DFT results

We ran r²SCAN on TaNb3N4O4 (Cm) and found that its conventional cell volume is 323.8 Å³ and its number of atoms in the cell is 24. When cubic perovskite SrZrO3 is calculated with LDA, the cell volume is 68.92 Å³ and the number of formula units Z is 1. When Cs2AgCl2F2 (Cmce) is calculated with r2SCAN+rVV10, the cell volume is 731.4 Å³, the number of formula units Z is 4 and the volume per atom is 26.12 Å³. When CO2 (P42/mnm) is calculated with rVV10 (remark: doubtful: two programs disagree under rVV10), the volume of the conventional unit cell (Z = 2) is 83.75 Å³. We ran r2SCAN+D3(BJ) on InGaSe2Te (R3m) and found that its unit cell volume (hexagonal axes) is 380.8 Å³ and its number of atoms in the cell is 15. We ran PBE+D3(BJ) on PbGeBi2 (R3m) (remark: doubtful: it relaxed to a cell whose proportions differ from the given one's by over 8%) and found that its unit-cell volume (hexagonal axes, Z = 3) is 361.6 Å³. When Th2RuI2 (P-3m1) is calculated with rev-vdW-DF2, the cell volume V is 164.4 Å³ and the number of atoms in the cell is 5. When ReMoSSe3 (P3m1) is calculated with rev-vdW-DF2, the volume of the conventional unit cell (Z = 1) is 116.2 Å³. We ran LDA on CH5NO2 (Pc) and found that its cell volume (18 atoms) is 140.9 Å³. When ordered Cd0.2Zn0.8Se0.4Te0.6 (R3m) is calculated with rMS-RPBEl, the cell volume V (hexagonal axes, 30 atoms) is 840.1 Å³ and the volume per atom is 28.00 Å³. When FrK4Br5 (Immm) is calculated with GGA-PBEsol, the unit-cell volume is 766.2 Å³ and the number of atoms in the cell is 20. We ran PET-MAD-S 1.6 (machine-learned potential) on InGaMgO4 (R3m) and found that its unit cell volume (hexagonal axes) is 243.5 Å³ and its number of formula units Z is 3.